When Ag₂InAsS₄ (P1) is calculated with r²SCAN, the elastic constant (C45) is -4.4 GPa, the elastic constant (C46) is -1.1 GPa and the elastic constant (C56) is -3.4 GPa.
When Yb₃Si₅ (P6̄2m) is calculated with r²SCAN, the elastic constant (C11) is 101 GPa, the elastic constant (C12) is -14.2 GPa, the elastic constant (C13) is 43.1 GPa, the elastic constant (C33) is 130 GPa and the elastic constant (C44) is 67.5 GPa.